First-principles data

PdCa₃Ba (Pm3̄m) / r²SCAN / minimum optical phonon frequency ω_min at the Γ point (imaginary modes negative): 44.02 1/cm / orientation-averaged linear thermal expansion coefficient α_L(300 K): 13.80 10⁻⁶/K / thermodynamic Grüneisen parameter γ_th at 300 K: 0.928 / C_p at 300 K: 126.05 J/(mol K) / entropy S at T = 298.15 K: 230.50 J/(mol K)
ZrCaAs (I4/mmm) / r²SCAN / E above hull: 113 meV atom⁻¹ / cohesive energy (E_coh): 4.57 eV/atom / DOS at the Fermi level: 0.67 per eV per atom / bare linear specific-heat coefficient γ_b: 4.74 mJ/(mol K²) / ρ: 4.91 g cm⁻³
Ti₄La₃O₁₂ (Amm2) / r²SCAN+U / E above hull: 35 meV atom⁻¹ / DOS at the Fermi level: 0.17 per eV per atom / bare linear specific-heat coefficient γ_b: 7.8 mJ/(mol K²) / ρ: 5.62 g cm⁻³
Al₆PdY (P4/mmm) / r²SCAN / E above hull: 50 meV atom⁻¹ / cohesive energy (E_coh): 4.19 eV/atom / DOS at the Fermi level: 0.19 per eV per atom / bare linear specific-heat coefficient γ_b: 3.60 mJ/(mol K²) / ρ: 3.96 g cm⁻³
NbHf₂CN₂ (Imm2) / PBEsol+DMFT / electronic specific-heat coefficient γ: 4.650 mJ/(mol K²)
Al₂Pd₅Si (Pbam) / r²SCAN / E above hull: 30 meV atom⁻¹ / cohesive energy (E_coh): 4.81 eV/atom / DOS at the Fermi level: 0.35 per eV per atom / bare linear specific-heat coefficient γ_b: 6.56 mJ/(mol K²) / ρ: 8.97 g cm⁻³
NiZr₃O (Cmcm) / r²SCAN / constant-volume heat capacity (Cv, 50 K): 26.5 J/(mol K) / constant-volume heat capacity (Cv, 100 K): 68.5 J/(mol K) / constant-volume heat capacity (Cv, 200 K): 102.5 J/(mol K) / constant-volume heat capacity (Cv, 298 K): 113.5 J/(mol K) / constant-volume heat capacity (Cv, 600 K): 121.5 J/(mol K) / constant-volume heat capacity (Cv, 1000 K): 123.5 J/(mol K)
BaMgZn2Ga (Imm2) / r²SCAN / E above hull: 60 meV atom⁻¹ / cohesive energy (E_coh): 2.17 eV/atom / DOS at the Fermi level: 0.53 per eV per atom / bare linear specific-heat coefficient γ_b: 6.25 mJ/(mol K²) / ρ: 5.07 g cm⁻³
Ga₃Ir₄NiY₂ (P4̄m2) / r²SCAN / E above hull: 80 meV atom⁻¹ / cohesive energy (E_coh): 5.67 eV/atom / DOS at the Fermi level: 0.53 per eV per atom / bare linear specific-heat coefficient γ_b: 12.6 mJ/(mol K²) / ρ: 11.59 g cm⁻³ / formation energy per atom including spin-orbit coupling: -0.670 eV/atom
AlCu₃Ti₂ (P6₃/mmc) / PBEsol+DMFT / electronic specific-heat coefficient γ: 44.562 mJ/(mol K²)
MnLa₃Se₆ (Cmc2₁) / r²SCAN+rVV10 / E above hull: 112 meV atom⁻¹ / cohesive energy (E_coh): 5.10 eV/atom / DOS at the Fermi level: 0.45 per eV per atom / bare linear specific-heat coefficient γ_b: 10.6 mJ/(mol K²) / ρ: 5.39 g cm⁻³
NiYS₃ (Pnma), -3% biaxial strain in the (001) plane / PBEsol+DMFT / electronic specific-heat coefficient γ: 5.725 mJ/(mol K²)